{"compound": "CsAlSi3O8", "space_group": "P-1", "method": "r2SCAN", "energy above hull [meV/atom]": 1, "cohesive energy [eV/atom]": 6.20, "density [g/cm³]": 3.18}